DFT results

Crystal & Symmetry & Method & Result \\
\hline
B32 LiCd & - & PBEsol & unit cell volume (Z = 8) 289.1 Å³; volume per atom 18.07 Å³ \\
PdPt2Se6 & P-31m & r2SCAN+rVV10 & cell volume (9 atoms) 183.8 Å³ \\